## Ce3MnGaS7 in P63, #173
DFT (r2SCAN) results
quadrupole coupling size (Ga): 3.22 MHz
highest NQR line (Ga): 1.61 MHz

## Sr2Ir5Zn12 in R-3m, #166
DFT (r2SCAN) results
sizes of spin moments (with spin-orbit coupling, Ir): 0.00 μB
net spin moment (with spin-orbit coupling): 0.00 μB per formula unit

## HfGeTe4 in Cmc21, #36
hybrid DFT (HSE06) results
computed least direct gap: 0.87 eV

## Ti2AlSn3 in Amm2, #38
DFT (r2SCAN) results
computed band gap with spin-orbit coupling: 0.00 eV